Simulation summary

At the r2SCAN level, Rb2LiGaF6 (Fm-3m) shows a total (electronic + ionic) dielectric constant of 8.9.
At the PBEsol level, Y2InN3 (P-3m1) shows a total (electronic + ionic) dielectric constant of 43.4.
According to PBEsol, LaYO3 (P3m1) (under 7.5 GPa) has a total (electronic + ionic) dielectric constant of 18.5. As measured, LaYO3 (Pnma) has a static permittivity of 29 (film, La2O3 and Y2O3 combined 1:1).
According to r2SCAN, SrAcAlO4 (C2/m) has a total (electronic + ionic) dielectric constant of 18.0.
At the LDA level, KCuTe (P4/nmm) (remark: doubtful) shows a total (electronic + ionic) dielectric constant of 12.2.
According to r2SCAN, TiGeO4 (P21/c) has a total (electronic + ionic) dielectric constant of 130.2.
At the PBEsol level, rhombohedral LaAlO3 shows a total (electronic + ionic) dielectric constant of 26.6. Experimentally, it has a static permittivity of 24 (single crystal, 300 K, at 10 GHz).
At the PBEsol level, B2 RbCl shows a total (electronic + ionic) dielectric constant of 7.7. In experiments on RbCl (Fm-3m), the static permittivity is 5 (at 2 MHz).
According to PBEsol, CaZn3O4 (I-42m) has a total (electronic + ionic) dielectric constant of 9.0.
According to r2SCAN, Ba3TeO6 (R-3) has a total (electronic + ionic) dielectric constant of 16.6.
According to r2SCAN, Na2S4O6·2H2O (C2) has a total (electronic + ionic) dielectric constant of 4.9.
At the PBEsol level, ZrTiCo2Bi2 (P-4m2) (same cell size and shape as ZrTiCo2Sb2) (remark: doubtful) shows a total (electronic + ionic) dielectric constant of 29.6.